Simulation summary

compound, symmetry, functional, remark, result
PdBaTe2, #63, r²SCAN+rVV10, -, magnetic moment 0.00 μB per formula unit
ZrAuGa, P-6m2, r2SCAN, -, total spin moment 0.00 μB per formula unit
Lu2W3O12, Pbcn, HSE06, -, magnetic moment 0.00 μB per formula unit
PbMn3, #221, r2SCAN, not the ground state, magnetic moment 12.03 μB per formula unit
ZnTlB5O10, #72, r2SCAN, -, magnetic moment 0.00 μB/formula unit
CaSiP2, #92, r2SCAN, -, net moment per formula unit 0.00 μB
Sc5YN6, #12, r2SCAN, -, M_tot per f.u. 0.00 μB
Ga2BeGeN4, #31, HSE06, -, magnetic moment per formula unit 0.00 μB
In2ZnAs2Te, #9, r2SCAN, -, magnetic moment 0.00 μB/formula unit
HfGe2O6, #162, PBE, -, total magnetic moment 0.00 μB per formula unit
VSrO3F, #11, r2SCAN, -, net moment per formula unit 0.00 μB
half-Heusler PdLuSb, -, r2SCAN, -, M_tot 0.00 μB per formula unit